Calculated properties

When Sn₅PbC₂Ge₄ in C2 is calculated with DFT (PBEsol), the volume of the conventional unit cell (Z = 2) is 584.1 Å³. We ran PET-OMat-S (machine-learned potential) on Pt₂Co₂SiTi₃ in Pm and found that its volume of the conventional unit cell is 114.3 Å³ and its number of formula units Z is 1. When TiRhCu in C2/c is calculated with HISS, the volume of the unit cell is 164.6 Å³ and the number of atoms in the cell is 12. We ran r2SCAN+rVV10 on Y2SBr2 in R-3m and found that its cell volume V (hexagonal axes) is 390.2 Å³, its number of atoms in the cell is 15 and its volume per atom is 26.01 Å³. When LaYMgO4 in P21/m is calculated with r2SCAN meta-GGA, the cell volume is 390.6 Å³ and the number of formula units Z is 4. When BTe in Fmm2 is calculated with r2SCAN+D3(BJ), the unit cell volume is 335.0 Å³ and the number of atoms in the cell is 16. We ran r2SCAN meta-GGA on YRh2PdGa4 in R-3m and found that its volume of the conventional unit cell (hexagonal axes, Z = 3) is 396.9 Å³. When Ba₂NiIrO₆ in P6₃mc is calculated with r2SCAN meta-GGA, the cell volume is 271.2 Å³ and the number of atoms in the cell is 20. When Ra₂AuBi in Fm-3m is calculated with r2SCAN+rVV10, the cell volume V is 611.0 Å³ and the number of formula units Z is 4. We ran rev-vdW-DF2 on SrZn₂N₂ in P2/m and found that its cell volume is 75.10 Å³, its number of atoms in the cell is 5 and its volume per atom is 15.02 Å³. When Ba₃Au₄Cu₂ in C2/m is calculated with MACE-MPA-0 (machine-learned potential), the unit cell volume is 508.7 Å³ and the number of atoms in the cell is 18. When Fe₇Ga₃ in C2/m is calculated with r2SCAN+rVV10, the volume of the conventional unit cell is 243.3 Å³ and the number of formula units Z is 2. When ordered Sr₁.₅Ca₀.₅PbSnO₆ in P1 is calculated with DFT (PBEsol), the cell volume is 274.6 Å³ and the number of atoms in the cell is 20. When C2H8ClNOSn in P-1 is calculated with r2SCAN+D3(BJ), the unit cell volume (28 atoms) is 320.6 Å³. When hexagonal WSi₂ in P6₄22 is calculated with PET-OMat-S+D3(BJ) (machine-learned potential), the cell volume (9 atoms) is 118.8 Å³. When Rh₄CoGa₅ in P4/mmm is calculated with PET-OMat-S (machine-learned potential), the unit cell volume is 136.3 Å³, the number of formula units Z is 1 and the volume per atom is 13.63 Å³. We ran r2SCAN+rVV10 on HfFe₃Ag₂As₄ in P2₁/m and found that its volume of the unit cell (40 atoms) is 688.4 Å³. When Cu₂AuZn in Pmm2 is calculated with r2SCAN meta-GGA, the conventional cell volume (Z = 1) is 54.20 Å³. When LiIn2 in P-3m1 is calculated with DFT (PBEsol), the conventional cell volume (3 atoms) is 66.14 Å³ and the volume per atom is 22.05 Å³. We ran optB88-vdW on ZrV₂C in Cmcm and found that its conventional cell volume (16 atoms) is 206.1 Å³. We ran DFT (PBEsol) on Sr₂ZnO₃ in Immm and found that its unit cell volume is 171.9 Å³ and its number of atoms in the cell is 12. We ran DFT (PBE) on Rb3TlSi2F12 in P-4m2 and found that its unit cell volume is 323.8 Å³ and its number of atoms in the cell is 18. We ran SevenNet-l3i5 (machine-learned potential) on monoclinic Lu₂O₃ in C2/m and found that its volume of the unit cell is 386.6 Å³ and its number of formula units Z is 6. When Fe2CoAl8 in C2/m is calculated with r2SCAN meta-GGA, the unit cell volume is 314.4 Å³, the number of atoms in the cell is 22 and the volume per atom is 14.29 Å³. We ran r2SCAN meta-GGA on LaSeF in P6₃/mmc and found that its conventional cell volume (6 atoms) is 127.4 Å³. When Sn2SiGeO8 in Immm is calculated with DFT-LDA, the unit cell volume (24 atoms) is 241.8 Å³. We ran DFT (PBEsol) on Nb₃As₂ in P4/m and found that its cell volume (20 atoms) is 336.0 Å³ and its volume per atom is 16.80 Å³. We ran MACE-MPA-0+D3(BJ) (machine-learned potential) on TeSe3O8 in Pm and found that its conventional cell volume is 178.2 Å³ and its number of formula units Z is 1. When 1T-CrS₂ is calculated with optB88-vdW, the unit cell volume is 52.33 Å³ and the number of formula units Z is 1. When LuCu₂Si in Cmcm is calculated with PET-OMat-S (machine-learned potential), the volume of the conventional unit cell (16 atoms) is 250.3 Å³ and the volume per atom is 15.64 Å³. We ran DFT (PBEsol) on theta-Al₂O₃ and found that its unit cell volume is 188.5 Å³, its number of atoms in the cell is 20 and its volume per atom is 9.424 Å³. When ordered LaCuSb₀.₅P₀.₅ in P-6m2 is calculated with AM05, the unit cell volume is 130.1 Å³, the number of atoms in the cell is 6 and the volume per atom is 21.68 Å³.